Computed values

With r²SCAN+rVV10, we obtain for triclinic C₈HCsN₄O₂ (P-1) a calculated E_g of 1.77 eV. Calculations on monoclinic B4 C1 (Cm) (temperature: 300) with HSE06 yield a lattice thermal conductivity along the c axis at 300 K (BTE, HSE06) of 171.93 W/mK. In experiments on B4 C1 (R-3m), the thermal conductivity is 30 W/(m K) (ceramic, 298 K, approximate). With SevenNet-l3i5 (machine-learned potential), we obtain for tetragonal Pd4 W1 (I4/m) a bulk modulus K of 201 GPa. Calculations on orthorhombic Ir3 O8 Ru1 (Immm) with r²SCAN yield a slope of ω(P) for the highest-energy phonon of 5.5 cm-1/GPa, a Gruneisen parameter of the highest phonon mode of 2.06, a minimum of −∂ln ω_i/∂ln V over modes with ω_i ≥ 50 cm-1 of -2.75 and a K of 283 GPa.